Q: What does PBEsol+DMFT give for NbIrCo₂ (Amm2)?
A: The γ_el is 10.776 mJ/(mol K²).

Task: estimate the PBEsol+DMFT result for NbIrZn (P-62m).
Answer: γ_el 6.453 mJ/(mol K²)

Task: estimate the r2SCAN+rVV10 result for LuHI (R-3m).
Answer: hull distance 0.0 meV atom⁻¹, cohesive energy per atom 3.88 eV atom⁻¹, N(E_F) 0.09 per eV per atom, bare linear specific-heat coefficient γ_b 0.63 mJ/(mol K²), density 7.78 g/cm³ and formation enthalpy with spin-orbit coupling -1.073 eV atom⁻¹

Task: estimate the r2SCAN result for Ca5MgS6 (C2/m).
Answer: isochoric heat capacity C_V at T = 50 K 48 J/(mol K), isochoric heat capacity C_V at T = 100 K 157 J/(mol K), isochoric heat capacity C_V at T = 200 K 250 J/(mol K), isochoric heat capacity C_V at T = 298 K 275 J/(mol K), isochoric heat capacity C_V at T = 600 K 293 J/(mol K) and isochoric heat capacity C_V at T = 1000 K 298 J/(mol K)